{"formula": "BaCd2O3", "sg": "Immm", "xc": "MACE-MPA-0 (machine-learned potential)", "mean atomic volume [Å3/atom]": 16.8}